DFT results

DFT (PBEsol) gives InLa4MgPt4 (space group #83) (remark: doubtful) a mixing enthalpy with respect to P4/mbm La2Pt2In and P4/mbm La2Pt2Mg of -0.051 meV/atom.